ordered MgGe0.5Sn0.5 (I4/mmm, no. 139) by optB86b-vdW -> average DOS within approximately ±0.2 eV of the Fermi level 0.419 states/eV per atom, mean Fermi speed 11.41 10⁵ m/s, orientationally averaged unscreened plasma frequency 9.339 eV, ab-plane unscreened plasma frequency 10.11 eV, orientation-averaged ρλ product 7.675 10⁻¹⁶ Ω m², bulk resistivity × MFP, basal plane 6.811 10⁻¹⁶ Ω m²